Simulation summary

r2SCAN+U predicts that NiCo3(PO4)4 [Pm] has a largest on-site spin moment (sphere-integrated) of 3.00 μ_B.
r²SCAN gives Pd3SnO6 [Cmmm] a largest on-site spin moment (sphere-integrated) of 0.56 μ_B and an energy change from the most favourable altermagnetic order to the most favourable competing order of -18 meV per magnetic atom.
r²SCAN predicts that ZrMnNiSi2 [I-4m2] has a largest on-site spin moment (sphere-integrated) of 2.74 μ_B.
r²SCAN gives UCrC2 [Pnma] a largest on-site spin moment (sphere-integrated) of 1.49 μ_B and an energy change from the most favourable altermagnetic order to the most favourable competing order of -66 meV per magnetic atom.
r2SCAN+U predicts that LiCuMn2O6 [Cm] has a largest on-site spin moment (sphere-integrated) of 2.54 μ_B.
r2SCAN+U gives Mn3Cr2Sb(PO4)6 [P1] a largest on-site spin moment (sphere-integrated) of 4.14 μ_B.
r²SCAN gives CeMn4Al8 [I4/mmm] a largest on-site spin moment (sphere-integrated) of 2.89 μ_B.
r²SCAN predicts that ReB2-type MnB2 has a largest on-site spin moment (sphere-integrated) of 0.60 μ_B. In experiments on MnB2 (P6/mmm), the ordered moment is 2.6 μB (for Mn, 77 K).
r2SCAN+rVV10 gives CoNb4Te4 [Pbam] a largest on-site spin moment (sphere-integrated) of 1.32 μ_B.